Formula; Symmetry; Theory; Result
RuSe2; Pa-3; r2SCAN+rVV10; "conventional cell volume 210.7 Å³; number of atoms in the cell 12"
MgAuSb; F-43m; r2SCAN; "conventional cell volume 271.1 Å³; number of formula units Z 4"